Calculated properties

1. Hg5STe4 (Imm2): GGA-PBEsol cell volume 649.0 Å³, number of formula units Z 2
2. NaP₃ (R-3m): r²SCAN (remark: doubtful: it relaxed to a cell whose proportions differ from the given one's by over 8%) cell volume (hexagonal axes) 379.5 Å³, number of formula units Z 3, volume per atom 31.63 Å³
3. La₆Sb₃PSe₂ (C2/m): r²SCAN cell volume 760.8 Å³, number of formula units Z 2
4. TaW₆ (I4/mmm): r²SCAN cell volume (14 atoms) 226.2 Å³
5. BaRu₂₁ (P-62m): r²SCAN cell volume (Z = 1) 350.0 Å³, volume per atom 15.91 Å³
6. TaPtSe₄ (P2/m): r2SCAN+D3(BJ) cell volume (6 atoms) 136.0 Å³
7. Fe₂Cr(PO₄)₃ (R-3c): r2SCAN+U cell volume (hexagonal axes, Z = 6) 1266 Å³
8. CdZnSi₂SbP₃ (P1): DFT-LDA cell volume (8 atoms) 169.7 Å³, volume per atom 21.21 Å³